{"compound": "non-crystalline Se50As30Ge20", "method": "r2SCAN+rVV10", "remark": "a learned potential made the glass", "average Z*(As) [e]": 0.74, "average Z*(Ge) [e]": 2.24, "average Z*(Se) [e]": -1.33}
{"compound": "non-crystalline Sb53Te26Se21 (at.%)", "method": "r2SCAN+rVV10", "remark": "a learned potential made the glass", "average Z*(Sb) [e]": 2.07, "average Z*(Se) [e]": -2.61, "average Z*(Te) [e]": -2.08}
{"compound": "amorphous Ge34Se42Te24", "method": "r2SCAN+rVV10", "remark": "a learned potential made the glass", "average Z*(Ge) [e]": 2.33, "average Z*(Se) [e]": -1.50, "average Z*(Te) [e]": -0.64}
{"compound": "non-crystalline (ZrO2)0.964(Y2O3)0.036", "method": "r2SCAN+rVV10", "remark": "a learned potential made the glass", "average Z*(O) [e]": -2.59, "average Z*(Y) [e]": 4.00, "average Z*(Zr) [e]": 5.18}
{"compound": "non-crystalline (In2O3)0.293(SnO2)0.329(Ga2O3)0.136(WO3)0.243", "method": "r2SCAN+rVV10", "remark": "a learned potential made the glass", "average Z*(Ga) [e]": 3.08, "average Z*(In) [e]": 3.43, "average Z*(O) [e]": -2.08, "average Z*(Sn) [e]": 4.15, "average Z*(W) [e]": 5.57}
{"compound": "non-crystalline C10Si90 (2.368 g/cm3)", "method": "r2SCAN+rVV10", "remark": "a learned potential made the glass", "average Z*(C) [e]": -3.23, "average Z*(Si) [e]": 0.36}
{"compound": "non-crystalline (SiO2)0.462(La2O3)0.183(ZrO2)0.355", "method": "r2SCAN+rVV10", "remark": "a learned potential made the glass", "average Z*(La) [e]": 4.13, "average Z*(O) [e]": -2.17, "average Z*(Si) [e]": 3.32, "average Z*(Zr) [e]": 4.78}
{"compound": "non-crystalline Hf0.6Si0.4O0.8N0.8", "method": "r2SCAN+rVV10", "remark": "a learned potential made the glass", "average Z*(Hf) [e]": 4.68, "average Z*(N) [e]": -2.82, "average Z*(O) [e]": -2.37, "average Z*(Si) [e]": 3.40}
{"compound": "amorphous Hf56Al44 oxide", "method": "r2SCAN+rVV10", "remark": "a learned potential made the glass", "average Z*(Al) [e]": 2.98, "average Z*(Hf) [e]": 4.82, "average Z*(O) [e]": -2.26}
{"compound": "non-crystalline In7Te24Se69 (at.%)", "method": "r2SCAN+rVV10", "remark": "a learned potential made the glass", "average Z*(In) [e]": 3.28, "average Z*(Se) [e]": -0.75, "average Z*(Te) [e]": 1.26}
{"compound": "amorphous Ge29Sn12Si9Te50", "method": "r2SCAN+rVV10", "remark": "a learned potential made the glass", "average Z*(Ge) [e]": 1.81, "average Z*(Si) [e]": 1.39, "average Z*(Sn) [e]": 3.30, "average Z*(Te) [e]": -2.15}